First-principles data

Formula	Space group	Method	Remark	Hole mass (harmonic mean over directions) [m_e]
F6NO2V	Cmmm	r2SCAN+D3(BJ)	doubtful	5.441